Computed values

HSE06 run on MnPd₂ (C2/m) (remark: not the ground state) finished: unit cell volume (12 atoms) = 184.2 Å³
r²SCAN run on BeCN2 (R3m) finished: unit cell volume (hexagonal axes) = 108.0 Å³, number of formula units Z = 3, volume per atom = 9.000 Å³
PBEsol run on cubic SrSnO₃ (Pm3̄m) finished: unit cell volume (Z = 1) = 66.95 Å³
r²SCAN run on Ni₃Pd₂Au (P1̄) finished: unit cell volume = 320.2 Å³, number of atoms in the cell = 24
r²SCAN run on ZrSi (Fm3̄m) finished: unit cell volume (8 atoms) = 157.7 Å³
LAK run on AlB2-type CaSi2 (P6/mmm) finished: unit cell volume (3 atoms) = 60.54 Å³
r²SCAN run on Zr₄RhGa (I422) finished: unit cell volume = 238.9 Å³, number of atoms in the cell = 12
PBEsol run on Pd₃PtGe₂Si₂ (Pm) finished: unit cell volume (8 atoms) = 122.1 Å³
optB88-vdW run on SrS₃ (P4̄2₁m) finished: unit cell volume (Z = 2) = 179.8 Å³
r2SCAN+D4 run on rhombohedral AsI₃ (R3̄) finished: unit cell volume (hexagonal axes) = 951.6 Å³, number of atoms in the cell = 24
r2SCAN+rVV10 run on C28H34N8O8S2 (P-1) finished: unit cell volume = 751.2 Å³, number of formula units Z = 1
MACE-MPA-0 (machine-learned potential) run on Ti₃FeAl₄ (P4/mmm) finished: unit cell volume (8 atoms) = 120.4 Å³, volume per atom = 15.05 Å³